Computed values

Ca1 Ge2 Mg1 Rh1 (space group I-4m2) by r²SCAN => hull distance 100 meV/atom, E$_{coh}$ 3.99 eV/atom, N(E$_F$) 0.59 per eV per atom, unrenormalised electronic heat capacity coefficient 6.90 mJ/(mol K²), D$_{calc}$ 5.46 g/cc
Al2 Rh4 Y1 Zn1 (space group P4/mmm) by r²SCAN => hull distance 78 meV/atom, E$_{coh}$ 5.20 eV/atom, N(E$_F$) 0.19 per eV per atom, unrenormalised electronic heat capacity coefficient 3.52 mJ/(mol K²), D$_{calc}$ 8.68 g/cc
eta-phase W$_3$Co$_3$C by r²SCAN => hull distance 95 meV/atom, E$_{coh}$ 6.48 eV/atom, N(E$_F$) 0.75 per eV per atom, unrenormalised electronic heat capacity coefficient 12.32 mJ/(mol K²), D$_{calc}$ 14.65 g/cc, formation enthalpy with spin-orbit coupling 0.056 eV/atom
Ba5 Sc1 Se6 (space group C2/m) by r2SCAN+rVV10 => hull distance 88 meV/atom, E$_{coh}$ 4.85 eV/atom, N(E$_F$) 0.27 per eV per atom, unrenormalised electronic heat capacity coefficient 7.6 mJ/(mol K²), D$_{calc}$ 5.12 g/cc
NaCl-type cadmium selenide (CdSe) by r²SCAN => hull distance 104 meV/atom, E$_{coh}$ 2.46 eV/atom, N(E$_F$) 0.04 per eV per atom, unrenormalised electronic heat capacity coefficient 0.18 mJ/(mol K²), D$_{calc}$ 6.92 g/cc [experiment: CdSe (P63mc): cohesive energy = 108.8 kcal/mol, or 2.359 eV per atom, density = 5.74 g/cm³ (300 K)]
Ca3 Rh8 Y1 (space group R3m) by r²SCAN => hull distance 0.0 meV/atom, E$_{coh}$ 5.03 eV/atom, N(E$_F$) 0.92 per eV per atom, unrenormalised electronic heat capacity coefficient 25.9 mJ/(mol K²), D$_{calc}$ 8.13 g/cc
Ir1 La1 P2 Ru1 (space group P4/nmm) by r²SCAN => hull distance 0.0 meV/atom, E$_{coh}$ 5.99 eV/atom, N(E$_F$) 0.29 per eV per atom, unrenormalised electronic heat capacity coefficient 3.40 mJ/(mol K²), D$_{calc}$ 9.66 g/cc, formation enthalpy with spin-orbit coupling -1.158 eV/atom
Ir1 La6 Sb2 (space group P-62m) by r2SCAN+rVV10 => hull distance 53 meV/atom, E$_{coh}$ 5.19 eV/atom, N(E$_F$) 0.85 per eV per atom, unrenormalised electronic heat capacity coefficient 18.09 mJ/(mol K²), D$_{calc}$ 7.55 g/cc, formation enthalpy with spin-orbit coupling -0.908 eV/atom
Mg4Ag3Ge (space group R-3m) by r²SCAN => hull distance 73 meV/atom, E$_{coh}$ 2.59 eV/atom, N(E$_F$) 0.29 per eV per atom, unrenormalised electronic heat capacity coefficient 5.52 mJ/(mol K²), D$_{calc}$ 5.61 g/cc
Ag1 Co1 Ir1 O6 (space group P-31c) by r2SCAN+U => hull distance 89 meV/atom, N(E$_F$) 0.46 per eV per atom, unrenormalised electronic heat capacity coefficient 9.81 mJ/(mol K²), D$_{calc}$ 7.67 g/cc, formation enthalpy with spin-orbit coupling -0.696 eV/atom
Ni2 Pt1 Si4 (space group R-3m) by r²SCAN => hull distance 2 meV/atom, E$_{coh}$ 5.29 eV/atom, N(E$_F$) 0.25 per eV per atom, unrenormalised electronic heat capacity coefficient 4.13 mJ/(mol K²), D$_{calc}$ 7.43 g/cc, formation enthalpy with spin-orbit coupling -0.478 eV/atom
Cu4 La3 Y1 (space group P4/mmm) by r²SCAN => hull distance 49 meV/atom, E$_{coh}$ 4.07 eV/atom, N(E$_F$) 0.69 per eV per atom, unrenormalised electronic heat capacity coefficient 13.12 mJ/(mol K²), D$_{calc}$ 6.77 g/cc
Mn2VSe6 (space group C2/m) by r2SCAN+rVV10 => hull distance 17 meV/atom, E$_{coh}$ 3.84 eV/atom, N(E$_F$) 0.34 per eV per atom, unrenormalised electronic heat capacity coefficient 7.20 mJ/(mol K²), D$_{calc}$ 5.47 g/cc
Nb1 Ti3 V8 (space group R3m) by r²SCAN => hull distance 90 meV/atom, E$_{coh}$ 4.76 eV/atom, N(E$_F$) 1.74 per eV per atom, unrenormalised electronic heat capacity coefficient 49.2 mJ/(mol K²), D$_{calc}$ 5.96 g/cc
Ba9Sn3N2 (space group P-3m1) by r²SCAN => hull distance 0.0 meV/atom, E$_{coh}$ 3.44 eV/atom, N(E$_F$) 0.17 per eV per atom, unrenormalised electronic heat capacity coefficient 5.5 mJ/(mol K²), D$_{calc}$ 5.26 g/cc, formation enthalpy with spin-orbit coupling -0.753 eV/atom
Ba3Pt2Sn4 (space group C2/m) by r²SCAN => hull distance 53 meV/atom, E$_{coh}$ 4.21 eV/atom, N(E$_F$) 0.47 per eV per atom, unrenormalised electronic heat capacity coefficient 9.90 mJ/(mol K²), D$_{calc}$ 7.32 g/cc, formation enthalpy with spin-orbit coupling -0.805 eV/atom
BaMnPdAs2 (space group I-4m2) by r²SCAN => hull distance 48 meV/atom, E$_{coh}$ 3.90 eV/atom, N(E$_F$) 0.45 per eV per atom, unrenormalised electronic heat capacity coefficient 5.35 mJ/(mol K²), D$_{calc}$ 6.59 g/cc
Hf2 Nb1 Rh1 (space group P4/mmm) by r²SCAN => hull distance 32 meV/atom, E$_{coh}$ 6.61 eV/atom, N(E$_F$) 0.87 per eV per atom, unrenormalised electronic heat capacity coefficient 8.16 mJ/(mol K²), D$_{calc}$ 12.43 g/cc, formation enthalpy with spin-orbit coupling -0.465 eV/atom
Cu5Au (space group Cm) by r²SCAN => hull distance 47 meV/atom, E$_{coh}$ 3.80 eV/atom, N(E$_F$) 0.29 per eV per atom, unrenormalised electronic heat capacity coefficient 4.14 mJ/(mol K²), D$_{calc}$ 11.31 g/cc, formation enthalpy with spin-orbit coupling 0.010 eV/atom
AcAm3N4 (space group Cmmm) by r²SCAN => hull distance 59 meV/atom, E$_{coh}$ 4.93 eV/atom, N(E$_F$) 0.52 per eV per atom, unrenormalised electronic heat capacity coefficient 9.92 mJ/(mol K²), D$_{calc}$ 12.48 g/cc, formation enthalpy with spin-orbit coupling -1.316 eV/atom
Ba2Ag12Al5 (space group R-3m) by r²SCAN => hull distance 40 meV/atom, E$_{coh}$ 3.13 eV/atom, N(E$_F$) 0.36 per eV per atom, unrenormalised electronic heat capacity coefficient 16.3 mJ/(mol K²), D$_{calc}$ 7.48 g/cc
Ti2Ni3CuAl2 (space group P3m1) by r²SCAN => hull distance 61 meV/atom, E$_{coh}$ 4.81 eV/atom, N(E$_F$) 0.37 per eV per atom, unrenormalised electronic heat capacity coefficient 6.96 mJ/(mol K²), D$_{calc}$ 6.10 g/cc
P1 Pa1 Se1 (space group I4/mmm) by r²SCAN => hull distance 13 meV/atom, E$_{coh}$ 5.49 eV/atom, N(E$_F$) 0.69 per eV per atom, unrenormalised electronic heat capacity coefficient 4.86 mJ/(mol K²), D$_{calc}$ 8.87 g/cc, formation enthalpy with spin-orbit coupling -1.406 eV/atom
ScMo2Mn9 (space group C2) by r²SCAN => hull distance 132 meV/atom, E$_{coh}$ 3.60 eV/atom, N(E$_F$) 0.64 per eV per atom, unrenormalised electronic heat capacity coefficient 18.1 mJ/(mol K²), D$_{calc}$ 6.89 g/cc
Fe4Pd5Cu (space group P4/mmm) by r²SCAN => hull distance 20 meV/atom, E$_{coh}$ 4.43 eV/atom, N(E$_F$) 0.63 per eV per atom, unrenormalised electronic heat capacity coefficient 15.0 mJ/(mol K²), D$_{calc}$ 9.98 g/cc
C3 Hf4 In1 (space group P6$_3$/mmc) by r²SCAN => hull distance 0.0 meV/atom, E$_{coh}$ 7.31 eV/atom, N(E$_F$) 0.19 per eV per atom, unrenormalised electronic heat capacity coefficient 3.60 mJ/(mol K²), D$_{calc}$ 11.92 g/cc, formation enthalpy with spin-orbit coupling -0.974 eV/atom
B2 Pr1 Ru2 (space group Fddd) by r²SCAN => hull distance 0.0 meV/atom, N(E$_F$) 0.41 per eV per atom, unrenormalised electronic heat capacity coefficient 4.85 mJ/(mol K²), D$_{calc}$ 8.11 g/cc
Ge6 Ir7 Tb4 (space group Im-3m) by r²SCAN (remark: 4f levels left out) => hull distance 0.0 meV/atom, N(E$_F$) 0.30 per eV per atom, unrenormalised electronic heat capacity coefficient 12.1 mJ/(mol K²), D$_{calc}$ 13.69 g/cc, formation enthalpy with spin-orbit coupling -0.942 eV/atom
MgZrTi (space group Cmcm) by r²SCAN => hull distance 53 meV/atom, E$_{coh}$ 3.99 eV/atom, N(E$_F$) 0.64 per eV per atom, unrenormalised electronic heat capacity coefficient 4.50 mJ/(mol K²), D$_{calc}$ 4.27 g/cc
Cu4 Ni3 Zn1 (space group C2/m) by r²SCAN => hull distance 46 meV/atom, E$_{coh}$ 3.89 eV/atom, N(E$_F$) 0.47 per eV per atom, unrenormalised electronic heat capacity coefficient 8.88 mJ/(mol K²), D$_{calc}$ 9.19 g/cc
Cd3 Ru1 Y10 (space group P6$_3$/mmc) by r²SCAN => hull distance 0.0 meV/atom, E$_{coh}$ 3.91 eV/atom, N(E$_F$) 0.70 per eV per atom, unrenormalised electronic heat capacity coefficient 23.2 mJ/(mol K²), D$_{calc}$ 5.55 g/cc
Al1 Au4 Ga3 La2 (space group P-4m2) by r²SCAN => hull distance 3 meV/atom, E$_{coh}$ 4.15 eV/atom, N(E$_F$) 0.53 per eV per atom, unrenormalised electronic heat capacity coefficient 12.6 mJ/(mol K²), D$_{calc}$ 10.39 g/cc, formation enthalpy with spin-orbit coupling -0.807 eV/atom